Computed values

crystal & symmetry & case & functional & remark & result \\
\hline
orthorhombic calcium magnesium oxide & Pmmn & - & r2SCAN & - & max. principal κ$_L$ (300 K, BTE, r2SCAN) 7.73 W/m-K \\
monoclinic titanium tungsten carbide (Ti$_5$WC$_5$) & C2/m & - & r2SCAN & - & bulk modulus B 249 GPa \\
tetragonal Ta-Ru-In compound TaRu$_3$In$_2$ & P4/mmm & - & r2SCAN & without LO-TO splitting & ω$_{max}$(Γ) 242 cm-1 \\
Y3Zn2Ga & P4/mmm & - & r2SCAN & - & number of 4p electrons per gallium atom in filled states 2.4; gallium 4p band centre (filled states only, Fermi level at zero) -1.90 eV \\
monoclinic strontium calcium lanthanum selenide (SrCa$_2$LaSe$_4$) & P2/m & - & r2SCAN+rVV10 & - & light transmittance τ$_v$ of a 10 nm layer 92 %; hyperbolic bandwidth 0.00 eV; mean ε2 over 800–2500 nm (interband only, no Drude term) 0.75 \\
Fm-3m Co2FeSi(111) on I-42m Ag2BaGeS4(100) & - & - & r2SCAN+rVV10 & - & shortest nearest-neighbor distance across the interface 2.23 angstrom; interface dipole -0.327 eV \\
Li4AgPu3S8 & R-3m & - & r2SCAN & - & net spin moment 0.81 Bohr magnetons per atom \\
Ba3Er2P4S16 & Pbcn & on the r2SCAN structure & DD-RSH-CAM & 4f levels left out & computed minimum vertical gap between the valence and conduction bands 4.16 eV \\